DFT results

Formula  Symmetry  Theory  Cell volume V (hexagonal axes, 18 atoms) [Å³]
AgBa2FO2  R-3m  PET-OMAD-S (machine-learned potential)  400.1